Ru2B3 (P6_3/mmc, #194)
functional: r²SCAN
plasma energy: 4.9 eV
root mean square Fermi speed: 0.68 ×10⁶ m/s
states of both spins at Fermi level: 0.18 per eV per atom
electron phonon coupling lambda: 0.13
transport electron phonon coupling: 0.13
phonon energy below which half of the transport coupling lies: 32 meV

WN (Pm-3m)
functional: r²SCAN
plasma energy: 5.5 eV
root mean square Fermi speed: 0.72 ×10⁶ m/s
coupling weighted logarithmic mean phonon energy: 20 meV
coupling weighted root mean square phonon energy: 31 meV
lambda times mean square phonon energy: 530 meV²
phonon energy below which half of lambda lies: 18 meV

Co (P4132)
functional: PBEsol
plasma energy (carriers by spin, majority): 4.0 eV
states at Fermi level (carriers by spin, majority): 0.16 per eV per atom
electron phonon coupling lambda (carriers by spin, majority): 0.07
transport electron phonon coupling (carriers by spin, majority): 0.069
plasma energy (carriers by spin, minority): 1.2 eV
states at Fermi level (carriers by spin, minority): 0.65 per eV per atom

Hf2Ga (I4/mcm, #140)
functional: r²SCAN
plasma energy: 4.2 eV
root mean square Fermi speed: 0.38 ×10⁶ m/s
coupling weighted logarithmic mean phonon energy: 13 meV
coupling weighted root mean square phonon energy: 14 meV
lambda times mean square phonon energy: 120 meV²
phonon energy below which half of lambda lies: 12 meV

HfNi2Si2 (I4/mmm, #139)
functional: PBEsol+SOC
plasma energy: 5.4 eV
root mean square Fermi speed: 0.55 ×10⁶ m/s
coupling weighted logarithmic mean phonon energy: 19 meV
coupling weighted root mean square phonon energy: 25 meV
lambda times mean square phonon energy: 180 meV²
phonon energy below which half of lambda lies: 16 meV

Ba2Sb (I4/mmm, #139)
functional: r²SCAN
plasma energy (a): 2.4 eV
plasma energy (c): 0.53 eV

LiPtGa2 (Fm-3m, #225)
functional: PBEsol+SOC
plasma energy: 6.6 eV
root mean square Fermi speed: 1.02 ×10⁶ m/s
states of both spins at Fermi level: 0.23 per eV per atom
electron phonon coupling lambda: 0.45
transport electron phonon coupling: 0.44
phonon energy below which half of the transport coupling lies: 10 meV

CaRhIn (Pnma, #62)
functional: r²SCAN
plasma energy: 4.4 eV
root mean square Fermi speed: 0.55 ×10⁶ m/s
coupling weighted logarithmic mean phonon energy: 11 meV
coupling weighted root mean square phonon energy: 14 meV
lambda times mean square phonon energy: 59 meV²
phonon energy below which half of lambda lies: 10 meV

Ti2MnPt (P4/mmm, #123)
functional: PBEsol+SOC
plasma energy: 4.2 eV
root mean square Fermi speed: 0.38 ×10⁶ m/s
states of both spins at Fermi level: 0.66 per eV per atom
electron phonon coupling lambda: 0.52
transport electron phonon coupling: 0.57
phonon energy below which half of the transport coupling lies: 10 meV

CaMnCoGe2 (I-4m2, #119)
functional: PBEsol
plasma energy (carriers by spin, majority): 2.8 eV
states at Fermi level (carriers by spin, majority): 0.19 per eV per atom
electron phonon coupling lambda (carriers by spin, majority): 0.27
transport electron phonon coupling (carriers by spin, majority): 0.27
plasma energy (carriers by spin, minority): 1.4 eV
states at Fermi level (carriers by spin, minority): 0.22 per eV per atom

SrLa2Ag3 (P4/mmm, #123)
functional: r²SCAN
plasma energy: 4.3 eV
root mean square Fermi speed: 0.51 ×10⁶ m/s
coupling weighted logarithmic mean phonon energy: 6.6 meV
coupling weighted root mean square phonon energy: 8.2 meV
lambda times mean square phonon energy: 39 meV²
phonon energy below which half of lambda lies: 6.6 meV